First-principles data

Fe4Rh (I4/m); r2SCAN meta-GGA; magnetic moment: 12.17 μB per formula unit
Ni12In6TaTe12 (P21); r2SCAN+rVV10; magnetic moment: 0.00 μB per formula unit
Zr3Ru3SbAs2 (P-62m, #189); r2SCAN meta-GGA; magnetic moment: 0.00 μB per formula unit
CaSb2O4 (P42/mbc); r2SCAN meta-GGA; magnetic moment: 0.00 μB per formula unit
Na2TcO3 (C2/m, #12); r2SCAN+rVV10; magnetic moment: 0.00 μB per formula unit
Rb4MnPu3S8 (R-3m); r2SCAN+rVV10; magnetic moment: 9.00 μB per formula unit
Cs2Ac2IrO7 (R-3c, #167); r2SCAN meta-GGA; magnetic moment: 0.00 μB per formula unit
HfZrS2 (R-3m, #166); r2SCAN+rVV10; magnetic moment: 0.00 μB per formula unit
Mg3NiSi4O12 (C2, #5); r2SCAN meta-GGA (remark: another spin order may be lower); magnetic moment: 2.0 μB per formula unit
LiBaPrTe3 (Cmcm, #63); DFT (PBE) (remark: 4f moments left out); magnetic moment: 0.00 μB per formula unit
Sr2VTcO6 (I4/m, #87); r2SCAN+U; magnetic moment: 0.00 μB per formula unit
LaRh (Cmcm, #63); DFT (PBEsol); magnetic moment: 0.00 μB per formula unit